First-principles data

Ag2CdSiS4 (Pmn21), interstitial H, in the growth that favours it most
functional: r²SCAN with HSE06 band edges
defect formation enthalpy with the Fermi energy at midgap: 1.48 eV

AlP(001) covered by ScAs
functional: r²SCAN with HSE06 band edges
remark: this method failed a lab check: a barrier's change between two contacts on one III–V crystal; this method failed a lab check: a barrier's change between two nitrides or other such compounds on Si or Ge
barrier height Φ_Bn: 1.05 eV
barrier height Φ_Bp: 1.21 eV

NaTa(AsO₄)₂ (No. 12)
functional: r²SCAN
magnitude of e²qQ/h at the Ta site: 1036 MHz
position of the highest-frequency peak in the tantalum NQR spectrum: 210 MHz
V_zz(As): -13.4 ×10²¹ V/m²
EFG asymmetry parameter η at the As site: 0.23
magnitude of e²qQ/h at the As site: 100 MHz
position of the highest-frequency peak in the arsenic NQR spectrum: 50.6 MHz

intermetallic HfZrCu₂Ga₂ (No. 187)
functional: r²SCAN
N(E_F) with SOC: 0.23 per eV per atom

KNiSbO₄ (No. 5), (100) facet
functional: r²SCAN+U
surface energy: 0.44 J m⁻²

KSrVF₆ (potassium strontium vanadium fluoride) (No. 163)
functional: r²SCAN+U
saturation magnetisation μ_0M_s: 0.15 T

Cs₂SnGeI₆ (No. 225)
functional: r²SCAN+rVV10
distance between the nearest germanium and iodine atoms: 2.94 Å
distance between the nearest tin and iodine atoms: 3.07 Å
distance between the nearest cesium and iodine atoms: 4.25 Å

BaGa2Se2S2 (Cccm)
functional: r²SCAN+rVV10
b-axis electron effective mass: 0.40 m₀
electron mass parallel to the a-axis: 0.40 m₀
conduction-band effective mass along c: 0.51 m₀

SrCrSi4O10 (P4/ncc), at 300 K
functional: r²SCAN+U
median group velocity of heat-carrying phonons along the direction of lowest thermal conductivity: 2.0 km s⁻¹

La4AsPS2 (P2/m)
functional: r²SCAN+rVV10
elastic constant C44: 65.5 GPa
elastic constant C55: 64.2 GPa
elastic constant C66: 47.7 GPa
elastic constant C15: -25.5 GPa
elastic constant C25: 23.7 GPa
elastic constant C35: -0.5 GPa

Rb3Pr2TbS6 (C2/m)
functional: r²SCAN+rVV10
remark: 4f levels left out
hull distance: 4 meV/atom
crystallographic density D_x: 4.28 g/cm³

Cd₃Te₂Se (No. 9), vanadium at the Cd position, site 4a at 0 0.08 0
functional: r²SCAN+rVV10 with HSE06 band edges
E_ZPL (hole capture, initial charge 0): 0.91 eV
relaxation energy for hole capture in charge state 0: 0.27 eV
mean phonon energy E_ph for capture of a hole by the 0 charge state: 18 meV
HR factor S, lower limit (h⁺ capture, charge state 0): 14.9
classical NMP hole-capture barrier (initial charge state 0): 0.39 eV
free-to-bound emission peak (radiative hole capture, initial q = 0): 0.65 eV

HfTa2Rh5 (Pbam)
functional: r²SCAN
unscreened Drude plasma energy: 2.61 eV
lowest of the three principal unscreened plasma energies: 2.23 eV
ħω of the lowest plasmon: 22.41 eV
solar absorptivity of the opaque material: 43 %
luminous transmittance of a 10 nm thick film: 17 %
width of the hyperbolic frequency range: 0.00 eV

intermetallic FeAl (No. 166)
functional: r²SCAN
normalized volume derivative of the magnetic moment, (V/M)(dM/dV): 0.71
bulk modulus: 134 GPa
experimental value: FeAl (B2, Pm-3m): bulk modulus 150 GPa

Ba2SrBi2 (Cmc21), electrons
functional: r²SCAN with spin–orbit coupling
remark: The undoped crystal's own electrons and holes change the coefficient by 10 μV/K or more up to 10¹⁸ per cm³ at 900 K, and the second set's often at heavier doping and lower temperature too. Those values hang on the gap, and on giving electrons and holes the same relaxation time. r2SCAN usually makes a gap too narrow. HSE06 gives these bands a gap of 0.88 eV
peak thermoelectric power factor per relaxation time at room temperature: 3.3 ×10¹⁰ W/(m K² s)
peak thermoelectric power factor per relaxation time at 900 K: 15 ×10¹⁰ W/(m K² s)

PbCd₅Se₆ (lead cadmium selenide) (No. 146)
functional: PBEsol
remark: without LO-TO splitting
maximum zone-center phonon frequency (no LO-TO splitting): 191 1/cm

TlZnScSe₃ (thallium zinc scandium selenide) (No. 160)
functional: HSE06
average volume per atom: 25.4 Å³ per atom

wurtzite-derived Mg₂SbN₃ (No. 36), Li at the Mg position (LiMg)
functional: r²SCAN with HSE06 band edges
remark: further charges may be stable
full width at half maximum of the emission band at room temperature for electron capture at charge 0: 0.49 eV

trigonal BiPO₄
functional: r²SCAN
remark: signs depend on the cell's orientation
ionic contribution to the Pockels coefficient r11: -6.78 pm/V
ionic contribution to the Pockels coefficient r41: -0.07 pm/V

BaMo₃(BO₃)₄ (No. 5)
functional: r²SCAN+U
elastic constant C44: 27.6 GPa
elastic constant C55: 48.0 GPa
elastic constant C66: 99.7 GPa
elastic constant C15: -20.6 GPa
elastic constant C25: -7.8 GPa
elastic constant C35: -54.3 GPa

intermetallic TiMn₂Rh₃ (No. 65)
functional: r²SCAN
V_zz(Ti): 0.33 ×10²¹ V/m²
EFG asymmetry parameter η at the Ti site: 0.31
magnitude of e²qQ/h at the Ti site: 1.97 MHz
position of the highest-frequency peak in the titanium NQR spectrum: 0.418 MHz

CdPuF₅ (cadmium plutonium fluoride) (No. 15)
functional: r²SCAN
saturation magnetisation μ_0M_s: 0.46 T

ZnMn2O4 (I41/amd), Mn and Zn on each other's sites, charge: 0
functional: r²SCAN+U
close anti-site pair energy: 1.00 eV

Cs₂Pt(SeO₃)₂ (No. 12)
functional: r²SCAN shifted to the HSE06 gap
static index of refraction (electronic only): 1.81
electronic part of the relative permittivity (ε_el): 3.29
real refractive index (589 nm): 1.86
double refraction at long wavelengths: 0.160
birefringence (λ = 589 nm): 0.187
Abbe number: 26